- AcNi2Ge (R-3m): r2SCAN cell volume (hexagonal axes) 229.2 Å³, number of formula units Z 3
- Mg16FeCo15Ge16 (I-42m): r2SCAN cell volume V 1465 Å³, number of formula units Z 2, volume per atom 15.26 Å³